| Compound | Symmetry | System | Method | Remark | Result |
|---|---|---|---|---|---|
| Cu2MoO4 | Fd-3m | electrons | r2SCAN with spin–orbit coupling | The undoped crystal's own electrons and holes change the coefficient by 10 μV/K or more up to 10¹⁹ per cm³ at 900 K, and the second set's often at heavier doping and lower temperature too. Those values hang on the gap, and on giving electrons and holes the same relaxation time. r2SCAN usually makes a gap too narrow. HSE06 gives these bands a gap of 1.94 eV | highest power factor over relaxation time (300 K) 32 ×10¹⁰ W/(m K² s); highest power factor over relaxation time (600 K) 53 ×10¹⁰ W/(m K² s); highest power factor over relaxation time (900 K) 54 ×10¹⁰ W/(m K² s) |
| CuFeI4 | I-4, no. 82 | - | r2SCAN+U+rVV10 | - | nearest neighbours (Fe–I) 2.58 Å; nearest neighbours (Cu–I) 2.59 Å |
| amorphous In–Ag–Ge–Te (12 at.% In, 5 at.% Ag, 17 at.% Ge and 66 at.% Te) | - | - | r2SCAN+rVV10 | a learned potential made the glass | density 5.81 g/cm³ |
| NiB/GaN(10-10) | - | - | r2SCAN meta-GGA | - | interface energy 1.11 J/m² |